First-principles data

* Cd3 P4 Sb4 Zn1 [P1, #1]: MACE-MPA-0 (machine-learned potential) cell volume V 321.1 Å³, number of formula units Z 1
* Ag1 Pd2 Sc3 [P4/mmm, #123]: SG4 volume of the unit cell (6 atoms) 109.0 Å³
* Ag1 Se2 Y1 [I4_1/amd, #141]: HSE06 hybrid DFT volume of the conventional unit cell (Z = 4) 394.7 Å³, volume per atom 24.67 Å³
* Ba3 N1 Tl1 [Pnma, #62]: r2SCAN meta-GGA volume of the conventional unit cell (Z = 4) 697.4 Å³